| Crystal | Symmetry | Case | Method | d_max from Rh to its first coordination shell [angstrom] | Volume change [%] |
|---|---|---|---|---|---|
| RhBr3 | C2/m | at 4 GPa | HSE06+D3 | 2.453 | -13.19 |